Simulation summary

Formula	Symmetry	System	Method	Result	experiment
PdAs2	C2/c	-	DFT (r2SCAN)	shear modulus 46.3 GPa; modulus of elasticity 118 GPa; Poisson's ratio σ 0.28; ρ 7.12 g/cm3; bulk modulus under hydrostatic loading 71.8 GPa; universal elastic anisotropy (AU) 3.2	PdAs2 (pyrite, Pa-3): density 7.94 g/cm³ (298 K)
Ge₂Si₇C₃	Cm, No. 8	-	hybrid DFT (HSE06)	N(E) within ~0.4 eV of EF 0.055 states/eV per atom	-
MgBeO₂	Pna2₁, No. 33	N incorporated on the O sublattice (NO), site at 0.11 0.15 0.43, multiplicity 4, Wyckoff letter a	r2SCAN with HSE06 band edges	charge-state transition level (0/-1) referenced to the VBM 2.85 eV; charge-state transition level (0/-1) under the CBM 3.70 eV	-
CaYCuS₃	Cmcm, No. 63	-	DFT (r2SCAN)	average volume of calcium atoms by Bader partitioning 13.9 Å³; average volume of yttrium atoms by Bader partitioning 14.0 Å³; average volume of copper atoms by Bader partitioning 13.1 Å³; average volume of sulfur atoms by Bader partitioning 27.6 Å³	-
GaS₂	P-1, No. 2	-	DFT (r2SCAN)	shear modulus 12 GPa; modulus of elasticity 29 GPa	-
CH2CoO3	R-3	-	r2SCAN+U+rVV10	theoretical electronic band gap 3.39 eV	-
CsCuZrS₃	Cmcm, No. 63	-	DFT (r2SCAN)	V/N 24.1 Å3/atom	-
Ga₂AlInTeSeS₂	Cm, No. 8	-	PET-OMat-S+D3(BJ) (machine-learned potential)	formation energy per atom -0.56 eV per atom	-
KCd₂AtO₆	R3, No. 146	-	DFT (r2SCAN)	energy above the convex hull 94 meV atom⁻¹; ρ 6.25 g/cm3; ΔEf with SOC -0.826 eV per atom	-
ZrV5Mo6	Immm	-	DFT (r2SCAN)	Zr 4d PDOS at EF (states/eV/Zr atom) 0.56; V 3d PDOS at EF (states/eV/V atom) 0.72; Mo 4d PDOS at EF (states/eV/Mo atom) 0.62	-
Nb₄V₂Ge₃C₃	C2/c, No. 15	-	DFT (r2SCAN)	mean Bader effective charge QB of Nb 1.40 e; mean Bader effective charge QB of V 1.26 e; mean Bader effective charge QB of Ge -0.87 e; mean Bader effective charge QB of C -1.84 e	-
Na₂FeIO₆	P2₁/c, No. 14	-	DFT (r2SCAN)	theoretical electronic band gap 1.48 eV	-
Cs2KUSe4	P2/m	-	r2SCAN+rVV10	energy above the convex hull 20 meV atom⁻¹; cohesive energy (E_coh) 3.89 eV per atom; ρ 5.05 g/cm3; ΔEf with SOC -1.486 eV per atom	-
Ba₃In₂O₆ (001)/CsF (100) stack	-	-	r2SCAN+rVV10 with HSE06 band edges	band offset VBM(Ba₃In₂O₆) − VBM(CsF) 2.73 eV; band offset CBM(Ba₃In₂O₆) − CBM(CsF) -2.50 eV	-
SrMg₂Sn₂	I4/mmm, No. 139	under uniaxial strain of -1.2% in the [110] direction	LAK	V/N 28.9 Å3/atom	-
HgCdTe₂	P-4m2, No. 115	(100) surface, HgTe-terminated, with CdTe beneath, from the bulk band edges	hybrid DFT (HSE06)	surface electron affinity (EA) 4.83 eV	-